{"compound": "helvine (Be₃Mn₄Si₃O₁₂S)", "method": "DFT-PBE", "unit cell volume (Z = 2) [Å³]": 573.2}
{"compound": "In₃AlP₄", "space_group": "#156", "method": "DFT-r2SCAN", "unit cell volume (8 atoms) [Å³]": 195.1, "volume per atom [Å³]": 24.39}
{"compound": "Nb₆V₄Pt₅", "space_group": "#136", "method": "DFT-PBE", "cell volume V [Å³]": 484.2, "number of formula units Z": 2}
{"compound": "NaNiSn", "space_group": "#62", "method": "DFT-r2SCAN", "unit-cell volume [Å³]": 231.4, "number of atoms in the cell": 12}
{"compound": "Pt₃Ag", "space_group": "#139", "method": "DFT-r2SCAN", "unit cell volume (8 atoms) [Å³]": 125.1, "volume per atom [Å³]": 15.64}
{"compound": "LaSO3Cl", "space_group": "P21/m", "method": "r2SCAN+D3(BJ)-ATM", "cell volume V [Å³]": 269.1, "number of formula units Z": 2}
{"compound": "Zr₂P₂O", "space_group": "#12", "method": "DFT-PBEsol", "conventional cell volume [Å³]": 361.9, "number of formula units Z": 4, "volume per atom [Å³]": 18.10}
{"compound": "Zr₂Ni", "space_group": "#140", "method": "DFT (LDA)", "volume of the conventional unit cell (Z = 4) [Å³]": 206.5}
{"compound": "SrAlInSnO₆", "space_group": "#146", "method": "SevenNet-l3i5 (machine-learned potential)", "unit cell volume (hexagonal axes, 30 atoms) [Å³]": 380.6}
{"compound": "Na₃NiO₄", "space_group": "#31", "method": "r2SCAN+U", "volume of the unit cell (Z = 2) [Å³]": 205.6}
{"compound": "C₁₀H₈As₃O₆V", "space_group": "#5", "method": "r2SCAN+D3(BJ)", "cell volume V [Å³]": 722.5, "number of atoms in the cell": 56}
{"compound": "Zr6Cr3CuIr2", "space_group": "Cmmm", "method": "DFT-HSE06", "remark": "doubtful", "unit cell volume [Å³]": 435.4, "number of formula units Z": 2, "volume per atom [Å³]": 18.14}
{"compound": "ilmenite CoTiO₃", "method": "DFT-r2SCAN", "conventional cell volume (hexagonal axes) [Å³]": 307.2, "number of atoms in the cell": 30}
{"compound": "Ca3SiO", "space_group": "Imma", "method": "PET-OMAD-S+D3(BJ) (machine-learned potential)", "unit cell volume [Å³]": 388.4, "number of formula units Z": 4}
{"compound": "Sb", "space_group": "Pm-3m", "method": "rSCAN", "cell volume (1 atom) [Å³]": 29.58}
{"compound": "AgIn", "space_group": "#191", "method": "DFT-PBEsol", "unit-cell volume [Å³]": 133.0, "number of formula units Z": 3}